Computed values

Compound; Symmetry; Method; Remark; Energy of Mn²⁺'s emission from r2SCAN+U [eV]
Mo2MgO7; P2_1/c, #14; r2SCAN+U, scaled to measurement; relaxed in a mixed state, so perhaps too high; 1.76